DFT results

CHfNNb (space group R3m, No. 160); DFT (PBE); unit-cell volume (hexagonal axes, Z = 3) 139.3 Å³
Sn2CuIn (space group P4/mmm); r2SCAN meta-GGA; unit-cell volume (4 atoms) 90.67 Å³
antifluorite dilithium selenide (space group Fm-3m, No. 225); r2SCAN meta-GGA; unit-cell volume 214.3 Å³; number of formula units Z 4
IrPtRuW (space group Pmm2, No. 25); r2SCAN meta-GGA; unit-cell volume 58.53 Å³; number of atoms in the cell 4
FeRuTi2 (space group P4/mmm, No. 123); DFT (PBEsol); unit-cell volume (4 atoms) 53.39 Å³; volume per atom 13.35 Å³
xenon(II) fluoride (XeF2) (space group Fm-3m, No. 225); r2SCAN+D4; unit-cell volume 239.6 Å³; number of atoms in the cell 12
O8Si2SnTi (space group P3m1, No. 156); r2SCAN meta-GGA; unit-cell volume 255.8 Å³; number of formula units Z 1
1T-tantalum disulphide; rev-vdW-DF2; unit-cell volume 57.45 Å³; number of atoms in the cell 3
Cd2OTe (space group I-42d); HSE06 hybrid DFT; unit-cell volume 381.0 Å³; number of formula units Z 4; volume per atom 23.81 Å³
Al2AuBaPt (space group I4mm, No. 107); optB88-vdW; unit-cell volume (Z = 2) 229.0 Å³
Na3S2Se2Ta (space group Fmm2, No. 42); r2SCAN+rVV10; unit-cell volume (32 atoms) 768.3 Å³
L12 yttrium trialuminide; DFT (PBEsol); unit-cell volume (Z = 1) 75.11 Å³
black orthorhombic caesium lead triiodide; PBE+D3; unit-cell volume 944.2 Å³; number of atoms in the cell 20
AtCuO6Sr (space group P312, No. 149); r2SCAN meta-GGA; unit-cell volume (Z = 1) 129.2 Å³; volume per atom 14.36 Å³
BaPtSi3 (space group I4mm); MACE-MPA-0 (machine-learned potential); unit-cell volume 200.3 Å³; number of atoms in the cell 10
As3Mg4Rb (space group P4/mmm, No. 123); r2SCAN meta-GGA; unit-cell volume 208.8 Å³; number of atoms in the cell 8
C7H4CdN4O3 (space group P21/c, No. 14); r2SCAN+rVV10; unit-cell volume 788.1 Å³; number of formula units Z 4; volume per atom 10.37 Å³
Ag2NiO4Pd (space group P2/m, No. 10); BEEF-vdW; unit-cell volume 106.7 Å³; number of atoms in the cell 8
BiS3Sc (space group P21/m, No. 11); r2SCAN meta-GGA; unit-cell volume 258.1 Å³; number of formula units Z 2
Al2As3Ga2P (space group R3m, No. 160); DFT (PBEsol); unit-cell volume (hexagonal axes) 530.7 Å³; number of formula units Z 3
Na2FeCl4 (space group Cmmm); r2SCAN+rVV10; unit-cell volume 324.2 Å³; number of atoms in the cell 14
As4HfTi4Zr3 (space group Amm2, No. 38); DFT (PBEsol); unit-cell volume 410.4 Å³; number of atoms in the cell 24
AgGaNiSc (space group P63mc, No. 186); DFT (PBEsol); unit-cell volume (Z = 2) 127.8 Å³
InPt3Sc4 (space group R-3m, No. 166); r2SCAN meta-GGA; unit-cell volume (hexagonal axes) 450.7 Å³; number of atoms in the cell 24
Ni2Rh2O5 (space group Pba2); r2SCAN+U; unit-cell volume (36 atoms) 362.9 Å³
Br6KPb2Tl (space group R3, No. 146); r2SCAN+rVV10; unit-cell volume (hexagonal axes, 30 atoms) 1120 Å³; volume per atom 37.33 Å³
Ca3O7Ti2 (space group I4/mmm, No. 139); DFT (PBEsol); unit-cell volume 284.4 Å³; number of formula units Z 2
GeRh3Tm2 (space group R-3m, No. 166); r2SCAN meta-GGA; unit-cell volume (hexagonal axes, 18 atoms) 308.3 Å³; volume per atom 17.13 Å³
Bi6O14TeTi3 (space group Pnc2, No. 30); r2SCAN meta-GGA; unit-cell volume (48 atoms) 695.0 Å³
ZnSe (space group P63mc); Stillinger-Weber (force field); unit-cell volume (20 atoms) 455.5 Å³
87R-carborundum; DFT (PBEsol); unit-cell volume (hexagonal axes) 1798 Å³; number of formula units Z 87
CuAl2-type CuIn2; DFT-LDA; unit-cell volume (Z = 4) 221.5 Å³